ordered Ta0.25Nb0.75Mo2 (Immm) | r2SCAN | Ta 5d partial density of states at the Fermi level per eV per Ta atom 0.34 | Nb 4d partial density of states at the Fermi level per eV per Nb atom 0.37 | Mo 4d partial density of states at the Fermi level per eV per Mo atom 0.34
MgCd4Te5 (I-4m2), holes | r2SCAN+SOC | maximum power factor per unit relaxation time (PF/τ) at 300 K 5.4 ×10¹⁰ W/(m K² s) | maximum power factor per unit relaxation time (PF/τ) at 600 K 13 ×10¹⁰ W/(m K² s) | maximum power factor per unit relaxation time (PF/τ) at 900 K 23 ×10¹⁰ W/(m K² s)
RbK2Tl2Cl5 (Immm) | r2SCAN+rVV10 | electron effective mass for density of states calculations 2.1 m_e | effective density of states at the conduction band edge at 300 K 7.8e+19 cm⁻³ | E_CB2 − E_CB1 0.43 eV | effective mass of a hole (m*h) 0.99 m_e | hole DOS mass mdh 3.4 m_e | effective density of states in the valence band at 300 K 1.6e+20 cm⁻³
ReSi/CdTe (001) stack | r2SCAN | interface energy 1.61 J m-2